Task: estimate the r²SCAN0 result for SrMgTe2 in R-3m.
Answer: volume of the unit cell (hexagonal axes, 12 atoms) 376.1 Å³

Q: What does DFT-PBE give for NbAl2 in P6/mmm?
A: The volume of the unit cell (Z = 1) is 49.39 Å³.

Q: What does r²SCANh give for Rb2AgVS4 in Fddd?
A: The volume of the unit cell (64 atoms) is 1830 Å³.

Q: What does vdW-DF give for NbS2H in R3m?
A: The volume of the unit cell (hexagonal axes, Z = 3) is 195.9 Å³ and the volume per atom is 16.32 Å³.